AcMnO6Te [#162]; PBEsol (remark: not the ground state); magnetic moment per formula unit 2.99 μB
AgF8H2Sn [#2]; r2SCAN+rVV10; magnetic moment 0.00 μB/formula unit
Be8Fe4Zr [#139]; r2SCAN; net moment per formula unit 0.00 μB
RbBS8 [C2]; r2SCAN+rVV10; total magnetic moment 0.00 μB/formula unit
AgNb4S8 [R3m]; r2SCAN+rVV10; net moment 1.87 μB/formula unit
Co4FePr [#187]; r2SCAN (remark: 4f moments left out); total spin moment 9.08 μB/formula unit
Cd2S3Zn [#36]; HSE06; magnetic moment 0.00 μB per formula unit
K2NaInF6 [Fm-3m]; r2SCAN+rVV10; net magnetic moment 0.00 μB per formula unit
B2Rb2Se7 [#15]; r2SCAN; total magnetic moment 0.00 μB per formula unit
FeGaO5Si [#62]; r2SCAN; magnetic moment 0.00 μB per formula unit
AlMn3 [#225]; HSE06 (remark: not the ground state; doubtful); total spin moment 6.37 μB/formula unit
HNi3Y [#194]; r2SCAN; total spin moment 0.00 μB/formula unit